Calculated properties

crystal & space group & method & remark & result \\
\hline
LaB3N4 & P-6m2 & r²SCAN & - & volume of the conventional unit cell (8 atoms) 89.92 Å³ \\
hexagonal rubidium vanadium chloride RbVCl$_{3}$ & P6$_{3}$/mmc & r²SCAN & not the ground state & volume of the conventional unit cell (10 atoms) 264.8 Å³ \\
tetragonal WSi$_{2}$ & - & optB88-vdW & - & volume of the conventional unit cell 82.91 Å³; number of atoms in the cell 6 \\
Co8AlB3 & P422 & MACE-MPA-0 (machine-learned potential) & - & volume of the conventional unit cell 113.9 Å³; number of atoms in the cell 12 \\
Rb3SmSb2 & Ibam & r2SCAN+rVV10 & - & volume of the conventional unit cell (Z = 4) 1120 Å³ \\
hexagonal Zr$_{5}$CdPb$_{3}$ intermetallic & P6$_{3}$/mcm & r²SCAN & - & volume of the conventional unit cell (Z = 2) 409.1 Å³ \\
orthorhombic yttrium tantalum nitride YTa$_{2}$N$_{4}$ & Cmcm & r²SCAN & - & volume of the conventional unit cell 327.0 Å³; number of atoms in the cell 28; volume per atom 11.68 Å³ \\
H$_5$K$_2$Mn & P4/mmm, tetragonal & r²SCAN & - & volume of the conventional unit cell (Z = 1) 129.1 Å³; volume per atom 16.14 Å³ \\
trigonal Mg$_{2}$Pt$_{3}$In intermetallic & P$\bar{3}$m1 & r²SCAN & - & volume of the conventional unit cell (Z = 1) 97.74 Å³; volume per atom 16.29 Å³ \\
cubic aluminum tantalum oxide AlTaO$_{4}$ & F$\bar{4}$3m & PET-OMAD-S (machine-learned potential) & - & volume of the conventional unit cell (24 atoms) 571.0 Å³; volume per atom 23.79 Å³ \\
orthorhombic sodium potassium gold arsenide NaKAuAs & Ama2 & optB88-vdW & - & volume of the conventional unit cell 423.6 Å³; number of formula units Z 4 \\
cubic strontium gold arsenide Sr$_{2}$AuAs & Fm$\bar{3}$m & r²SCAN & - & volume of the conventional unit cell 441.7 Å³; number of formula units Z 4 \\